Co₂FeGa (space group P4/mmm) by PET-OMat-S (machine-learned potential) -> shear modulus (Hill average) 81.81 GPa, Young's modulus (Hill average) 212.9 GPa, elastic constant C11 311.6 GPa, elastic constant C12 76.95 GPa, elastic constant C13 148.8 GPa, elastic constant C33 232.1 GPa
Sr(SCN)2 (space group C2/c), neutral C vacancy, C-rich by r²SCAN -> unrelaxed formation energy 6.06 eV, change of net moment 2 μB
SrCoOSe (space group P63mc), at 300 K by r²SCAN -> cubic forces at classical thermal displacements percent of harmonic 21, four phonon percent of heat carrying phonons scattering 12, tunnelling percent of conductivity 1
TlMn₃S₅ (space group P-1) by r²SCAN -> states at the Fermi level 0.12 per eV per atom
KScH2As2O8 (space group C2/c) by r²SCAN -> mean on site force constant (K) 35 N/m, mean on site force constant (Sc) 261 N/m, mean on site force constant (H) 230 N/m, mean on site force constant (As) 814 N/m, mean on site force constant (O) 306 N/m
Ca₆ZrSe₈ (space group Fm-3m) by r2SCAN+rVV10 -> highest phonon frequency 269 cm-1, highest longitudinal phonon frequency at gamma 269 cm-1, mean phonon frequency 154 cm-1, Debye temperature of the mean phonon frequency 295 K, widest phonon gap 0 cm-1, zero point energy 28.6 meV/atom
ZrV₂N (space group P4/nmm) by MS-B86bl -> volume 13.1 Å³/atom
χ-phase Sc₅Re₂₄ by r²SCAN -> states at the Fermi level 0.46 per eV per atom
PbFCl-type NdSF, T = 300 K by r²SCAN -> frequency below which heat is carried in 100 nm grains (50%) 82 cm-1, frequency below which heat is carried in 100 nm grains (90%) 222 cm-1
Mg₂FeRh₄Sn (space group P4/mmm), Sn-119 Moessbauer spectrometry by r²SCAN -> isomer shift against CaSnO3 or SnO2 (Sn) 1.27 mm/s, quadrupole splitting (Sn) -0.08 mm/s, field gradient Vzz (Sn) 0.92 ×10²¹ V/m², field gradient's asymmetry (Sn) 0.00
Ag₃AuS₂ (space group R32) by r²SCAN -> largest Pockels coefficient 10.0 pm/V, largest n3r 193 pm/V, largest n3r over the permittivity along the field 13.8 pm/V
ZrTi₂As (space group Cmcm) by r²SCAN -> volume 17.8 Å³/atom